Simulation summary

DFT-r2SCAN predicts that a Sc₅Pd₄Si₆(100) slab in Immm (Sc₅Pd₄Si₆-terminated, with Sc₅Pd₄Si₆ beneath) has an E_vac − EF of 4.13 eV.
DFT-r2SCAN gives a gamma′-TaCo₃(111) slab an E_vac − EF of 4.96 eV.
DFT-r2SCAN gives the (10-12) surface of ScBC in P63/mmc an E_vac − EF of 3.60 eV.
DFT-r2SCAN predicts that a Ba₂GaSnN(100) slab in P2₁/m has an E_vac − EF of 1.76 eV.
DFT-r2SCAN gives a VIrGe(311) slab in F4̄3m (terminated by a half-occupied layer of Ir, with Ge beneath) an E_vac − EF of 4.25 eV.
DFT-r2SCAN gives the (011) surface of NiSnTe in Pmn21 (ending in Sn over 2 Ni) an E_vac − EF of 4.51 eV.
DFT-r2SCAN predicts that a BaCu₉Sn₄(110) slab in I4/mcm has an E_vac − EF of 3.10 eV.
DFT-r2SCAN predicts that an Ir₃Sn₇(110) slab in Im3̄m (terminated by a half-occupied layer of Sn, with Sn and Ir beneath) has an E_vac − EF of 4.57 eV.
DFT-r2SCAN predicts that a Mo₃MnGa₂C₂(101̄0) slab in P3m1 (terminated by Ga (out of MoMnGa), with 2 Mo (out of Mo₂Ga) and 2 C beneath) has an E_vac − EF of 4.31 eV.
rVV10 predicts that a nanosheet of SnGe₂Te₃ in P3m1 (2 layers thick) (remark: doubtful) has an E_vac − EF of 3.80 eV.
DFT-HSE06 predicts that a Ru₃Rh₂CoAl₆(001) slab in Immm (film 6.3 angstroms in thickness) has an E_vac − EF of 4.74 eV.
DFT-r2SCAN predicts that the (010) surface of Cr4AlB6 in Cmmm (ending in Al over Cr) has an E_vac − EF of 4.06 eV.